crystal	symmetry	theory	result
Sc2Mo7C9	P-6m2	r2SCAN	total magnetic moment 0.00 μB per formula unit
Tl2Li2GeTe4	Ibam	r²SCAN+rVV10	net magnetic moment 0.00 μB per formula unit